Q: What does DFT (r2SCAN) give for tetragonal Ti5RhPd4 (P4/mmm)?
A: The energy above hull is 28 meV/atom, the cohesive energy is 5.12 eV/atom, the states at Fermi level is 0.88 per eV per atom, the unenhanced Sommerfeld coefficient is 20.7 mJ/(mol K²) and the density is 8.32 g/cm³.

Task: estimate the DFT (r2SCAN) result for orthorhombic HfZrCu (Cmcm).
Answer: energy above hull 6 meV/atom, cohesive energy 5.45 eV/atom, states at Fermi level 0.49 per eV per atom, unenhanced Sommerfeld coefficient 3.48 mJ/(mol K²), density 9.75 g/cm³ and formation energy with spin-orbit coupling -0.139 eV/atom

Measurements on CdSiAs2 (chalcopyrite, I-42d) find a density of 5.12 g/cm³ (298 K, X-ray).
Task: estimate the DFT (r2SCAN) result for tetragonal cadmium silicon arsenide (CdSiAs2) (P-4m2).
Answer: energy above hull 98 meV/atom, cohesive energy 2.98 eV/atom, states at Fermi level 0.012 per eV per atom, unenhanced Sommerfeld coefficient 0.12 mJ/(mol K²) and density 5.02 g/cm³

Task: estimate the DFT (r2SCAN) result for monoclinic SrAu11Zn (C2/m).
Answer: energy above hull 9 meV/atom, cohesive energy 3.41 eV/atom, states at Fermi level 0.27 per eV per atom, unenhanced Sommerfeld coefficient 8.3 mJ/(mol K²), density 15.61 g/cm³ and formation energy with spin-orbit coupling -0.259 eV/atom